Computed values

crystal; symmetry; theory; result
PbSi₄; No. 119; DFT (PBEsol); unit cell volume (Z = 4) 464.8 Å³
Sn₃GeO₈; No. 71; rigid-ion Morse (force field); "volume of the unit cell 271.4 Å³; number of formula units Z 2"
RhFeMnGe; No. 31; r2SCAN meta-GGA; "unit cell volume 105.1 Å³; number of atoms in the cell 8"
Au₂ScYGe₂; No. 156; DFT (PBEsol); "volume of the unit cell 115.6 Å³; number of formula units Z 1; volume per atom 19.27 Å³"